DFT results

Q: What does HSE06 give for substitutional phosphorus on the germanium site in a-O-Ge (33.3 at.% Ge, balance O) (remark: this method missed its lab check; a learned potential made the glass; only 2 of 6 sites gave a value)?
A: The SD of vertical charge transition level from E_VBM across defect sites (q: 0 → +1) is 0.34 eV and the SD of vertical charge transition level from E_VBM across defect sites (q: 0 → -1) is 0.30 eV.

Q: What does HSE06 give for Lu on Y's site in amorphous Y2O3 (remark: this method missed its lab check; a learned potential made the glass; only 3 of 6 sites gave a value)?
A: The SD of vertical charge transition level from E_VBM across defect sites (q: +1 → 0) is 0.49 eV.

Task: estimate the HSE06 result for substitutional carbon on the oxygen site in a-O-Al-Mg (28.6 at.% Al and 14.3 at.% Mg, balance O) (remark: this method missed its lab check; a learned potential made the glass; only 3 of 6 sites gave a value).
Answer: SD of vertical charge transition level from E_VBM across defect sites (q: 0 → -1) 0.18 eV

Task: estimate the HSE06 result for substitutional iodine on the nitrogen site in a-SiN (atomic ratio Si:N = 42.9:57.1) (remark: this method missed its lab check in oxides; a learned potential made the glass; only 2 of 6 sites gave a value).
Answer: SD of vertical charge transition level from E_VBM across defect sites (q: +1 → +2) 0.14 eV and SD of vertical charge transition level from E_VBM across defect sites (q: +1 → 0) 0.01 eV

Task: estimate the HSE06 result for a hydrogen interstitial in a-Al-O-N (42.9 at.% O and 14.3 at.% N, balance Al) (remark: this method missed its lab check in oxides; a learned potential made the glass).
Answer: SD of vertical charge transition level from E_VBM across defect sites (q: -1 → 0) 0.46 eV

Q: What does HSE06 give for a silver interstitial in a-O-Sn (33.3 at.% Sn, balance O) (remark: this method missed its lab check; a learned potential made the glass; often inside a band)?
A: The SD of vertical charge transition level from E_VBM across defect sites (q: +2 → +1) is 0.32 eV.

Task: estimate the HSE06 result for substitutional nitrogen on the oxygen site in a-O-Al (40 at.% Al, balance O) (remark: this method missed its lab check; a learned potential made the glass).
Answer: SD of vertical charge transition level from E_VBM across defect sites (q: 0 → -1) 0.34 eV and SD of vertical charge transition level from E_VBM across defect sites (q: -1 → 0) 0.54 eV

Task: estimate the HSE06 result for a vacant titanium site in a-O-Ti (33.3 at.% Ti, balance O) (remark: this method missed its lab check; a learned potential made the glass).
Answer: SD of vertical charge transition level from E_VBM across defect sites (q: -3 → -4) 0.42 eV

Task: estimate the HSE06 result for interstitial C in amorphous Si4O5N2 (remark: this method missed its lab check in oxides; a learned potential made the glass; HSE06 spreads holes too much in silica; often inside a band).
Answer: SD of vertical charge transition level from E_VBM across defect sites (q: +1 → +2) 0.90 eV and SD of vertical charge transition level from E_VBM across defect sites (q: -1 → -2) 0.88 eV

Q: What does HSE06 give for substitutional chlorine on the oxygen site in a-O-La-Al (20 at.% La and 20 at.% Al, balance O) (remark: this method missed its lab check; a learned potential made the glass; only 2 of 6 sites gave a value)?
A: The SD of vertical charge transition level from E_VBM across defect sites (q: 0 → +1) is 0.86 eV.

Q: What does HSE06 give for interstitial Al in amorphous AlN (remark: this method missed its lab check in oxides; a learned potential made the glass)?
A: The SD of vertical charge transition level from E_VBM across defect sites (q: +2 → +3) is 0.90 eV.

Task: estimate the HSE06 result for a carbon interstitial in a-O-Zn-Sn (20 at.% Zn and 20 at.% Sn, balance O) (remark: this method missed its lab check; a learned potential made the glass; only 2 of 6 sites gave a value).
Answer: SD of vertical charge transition level from E_VBM across defect sites (q: -1 → 0) 0.29 eV and SD of vertical charge transition level from E_VBM across defect sites (q: -4 → -3) 0.58 eV

Q: What does HSE06 give for substitutional tantalum on the hafnium site in a-O-La-Hf (18.2 at.% La and 18.2 at.% Hf, balance O) (remark: this method missed its lab check; a learned potential made the glass; only 2 of 6 sites gave a value)?
A: The SD of vertical charge transition level from E_VBM across defect sites (q: 0 → -1) is 0.20 eV.

Q: What does HSE06 give for substitutional thallium on the indium site in a-O-In-Ga-Zn (14.3 at.% In, 14.3 at.% Ga and 14.3 at.% Zn, balance O) (remark: this method missed its lab check; a learned potential made the glass)?
A: The SD of vertical charge transition level from E_VBM across defect sites (q: -1 → 0) is 0.63 eV and the SD of vertical charge transition level from E_VBM across defect sites (q: -2 → -1) is 0.42 eV.

Q: What does HSE06 give for a vacant oxygen site in a-O-Hf-Si-N (18.2 at.% Hf, 18.2 at.% Si and 18.2 at.% N, balance O) (remark: this method missed its lab check in oxides; a learned potential made the glass; only 2 of 6 sites gave a value)?
A: The SD of vertical charge transition level from E_VBM across defect sites (q: -1 → -2) is 0.28 eV.

Q: What does HSE06 give for a vacant oxygen site in a-O-Nb (28.6 at.% Nb, balance O) (remark: this method missed its lab check; a learned potential made the glass; only 2 of 6 sites gave a value)?
A: The SD of vertical charge transition level from E_VBM across defect sites (q: 0 → +1) is 0.22 eV.

Task: estimate the HSE06 result for Pb on Hf's site in amorphous HfSiO4 (remark: this method missed its lab check; a learned potential made the glass).
Answer: SD of vertical charge transition level from E_VBM across defect sites (q: 0 → -1) 0.36 eV, SD of vertical charge transition level from E_VBM across defect sites (q: -1 → 0) 0.33 eV, SD of vertical charge transition level from E_VBM across defect sites (q: -1 → -2) 0.20 eV and SD of vertical charge transition level from E_VBM across defect sites (q: -2 → -1) 0.32 eV

Task: estimate the HSE06 result for Nb on Hf's site in amorphous HfAl2O5 (remark: this method missed its lab check; a learned potential made the glass).
Answer: SD of vertical charge transition level from E_VBM across defect sites (q: +1 → 0) 0.27 eV, SD of vertical charge transition level from E_VBM across defect sites (q: 0 → +1) 0.43 eV and SD of vertical charge transition level from E_VBM across defect sites (q: -1 → 0) 0.20 eV

Q: What does HSE06 give for C on Sc's site in amorphous Sc2O3 (remark: this method missed its lab check; a learned potential made the glass)?
A: The SD of vertical charge transition level from E_VBM across defect sites (q: 0 → +1) is 0.25 eV and the SD of vertical charge transition level from E_VBM across defect sites (q: -1 → 0) is 0.31 eV.

Q: What does HSE06 give for substitutional copper on the silicon site in a-Si-N-O (40 at.% N and 20 at.% O, balance Si) (remark: this method missed its lab check in oxides; a learned potential made the glass)?
A: The SD of vertical charge transition level from E_VBM across defect sites (q: -1 → -2) is 0.48 eV and the SD of vertical charge transition level from E_VBM across defect sites (q: -2 → -1) is 0.50 eV.

Q: What does HSE06 give for substitutional tin on the gallium site in a-O-Ga (40 at.% Ga, balance O) (remark: this method missed its lab check; a learned potential made the glass; often inside a band)?
A: The SD of vertical charge transition level from E_VBM across defect sites (q: 0 → -1) is 0.24 eV.

Q: What does HSE06 give for substitutional chromium on the silicon site in a-O-Na-Si (22.2 at.% Na and 22.2 at.% Si, balance O) (remark: this method missed its lab check; a learned potential made the glass; HSE06 spreads holes too much in silica)?
A: The SD of vertical charge transition level from E_VBM across defect sites (q: +1 → 0) is 0.64 eV, the SD of vertical charge transition level from E_VBM across defect sites (q: -1 → 0) is 0.61 eV and the SD of vertical charge transition level from E_VBM across defect sites (q: -2 → -1) is 0.59 eV.

Task: estimate the HSE06 result for a sodium interstitial in a-O-Si (33.3 at.% Si, balance O) (remark: this method missed its lab check; a learned potential made the glass; HSE06 spreads holes too much in silica).
Answer: SD of vertical charge transition level from E_VBM across defect sites (q: 0 → +1) 0.27 eV